DFT results

SrPdAuSi$_{2}$ [I$\bar{4}$m2, tetragonal] by r2SCAN meta-GGA -> interband imaginary permittivity ε″ at 0.5 eV 43, interband imaginary permittivity ε″ at 0.75 eV 27, interband imaginary permittivity ε″ at 1 eV 18, interband imaginary permittivity ε″ at 1.25 eV 15, interband imaginary permittivity ε″ at 1.5 eV 13, interband imaginary permittivity ε″ at 2 eV 10
NiSnSb [Pmn2$_{1}$, orthorhombic] by r2SCAN meta-GGA -> interband imaginary permittivity ε″ at 0.5 eV 33, interband imaginary permittivity ε″ at 0.75 eV 21, interband imaginary permittivity ε″ at 1 eV 25, interband imaginary permittivity ε″ at 1.25 eV 28, interband imaginary permittivity ε″ at 1.5 eV 33, interband imaginary permittivity ε″ at 2 eV 33
Sr$_{2}$AgZn$_{3}$ [Cm, monoclinic] by r2SCAN meta-GGA -> interband imaginary permittivity ε″ at 0.5 eV 93, interband imaginary permittivity ε″ at 0.75 eV 53, interband imaginary permittivity ε″ at 1 eV 35, interband imaginary permittivity ε″ at 1.25 eV 25, interband imaginary permittivity ε″ at 1.5 eV 20, interband imaginary permittivity ε″ at 2 eV 16
K2TaTe3O12 [R-3m] by r2SCAN meta-GGA -> interband imaginary permittivity ε″ at 3 eV 0.27, interband imaginary permittivity ε″ at 5 eV 2.2
BaPdSi$_{4}$ [C2/m, monoclinic] by r2SCAN meta-GGA -> interband imaginary permittivity ε″ at 0.5 eV 19, interband imaginary permittivity ε″ at 0.75 eV 23, interband imaginary permittivity ε″ at 1 eV 24, interband imaginary permittivity ε″ at 1.25 eV 27, interband imaginary permittivity ε″ at 1.5 eV 25, interband imaginary permittivity ε″ at 2 eV 21
Sc$_{5}$RhAu$_{4}$ [P4/mmm, tetragonal] by r2SCAN meta-GGA -> interband imaginary permittivity ε″ at 3 eV 7.0, interband imaginary permittivity ε″ at 5 eV 8.4
Ni$_{8}$AlP$_{2}$ [Immm, orthorhombic] by r2SCAN meta-GGA -> interband imaginary permittivity ε″ at 3 eV 9.6, interband imaginary permittivity ε″ at 5 eV 6.9
ZnSc6Se5 [C2/m] by r2SCAN meta-GGA -> interband imaginary permittivity ε″ at 3 eV 5.7, interband imaginary permittivity ε″ at 5 eV 8.1
Sc$_{2}$Ru$_{2}$Si$_{2}$C [C2/m, monoclinic] by r2SCAN meta-GGA -> interband imaginary permittivity ε″ at 0.5 eV 31, interband imaginary permittivity ε″ at 0.75 eV 28, interband imaginary permittivity ε″ at 1 eV 35, interband imaginary permittivity ε″ at 1.25 eV 27, interband imaginary permittivity ε″ at 1.5 eV 19, interband imaginary permittivity ε″ at 2 eV 19
SrRhZn$_{4}$ [Pmma, orthorhombic] by r2SCAN meta-GGA -> interband imaginary permittivity ε″ at 3 eV 8.9, interband imaginary permittivity ε″ at 5 eV 4.9
CuSbTe [P2$_{1}$3, cubic] by r2SCAN meta-GGA -> interband imaginary permittivity ε″ at 0.5 eV 104, interband imaginary permittivity ε″ at 0.75 eV 65, interband imaginary permittivity ε″ at 1 eV 43, interband imaginary permittivity ε″ at 1.25 eV 33, interband imaginary permittivity ε″ at 1.5 eV 28, interband imaginary permittivity ε″ at 2 eV 24
CaMgPd [Pnma] by r2SCAN meta-GGA -> interband imaginary permittivity ε″ at 3 eV 5.9, interband imaginary permittivity ε″ at 5 eV 2.6